Simulation summary

ZnSi3P4 (P2/m), temperature: 300 / Boltzmann equation in PET-MAD, on a structure that the potential relaxed and DFT didn't / relative coherence contribution to the lattice thermal conductivity at 300 K (BTE, machine-learned potential): 1 % / four-phonon scattering fraction for heat-carrying phonons at 300 K (BTE, MLIP): 6 % / mean free path above which phonons carry half of the heat at 300 K (Boltzmann transport, machine-learned potential): 151.3 nm
CaMgZn (Pnma) / DFT (PBEsol) / V/N: 23.9 Å³/atom
TcAuAl2 (P4/mmm) / r2SCAN meta-GGA / V/N: 14.5 Å³/atom
RbInCrF4 (Cm) / r2SCAN+U / magnetic moment per atom: 0.00 Bohr magnetons per atom
TiTaW2 (P4mm) / LDA (VWN) / calculated energy gap: 0.00 eV
TaCu (C2/m), (010) biaxial strain, ε = +2% / MACE-MPA-0 (machine-learned potential) / strain energy: 6.780 meV atom⁻¹ / ⟨σ∥⟩ (tension positive): 3.416 GPa
CaBeC (P4/nmm) / r2SCAN meta-GGA / formation enthalpy: -0.11 eV per atom
MnCl3 (P3212), ultrathin sheet, layer number N = 1 / rVV10 (remark: not the ground state) / cleavage energy Ecl: 0.20 J m⁻²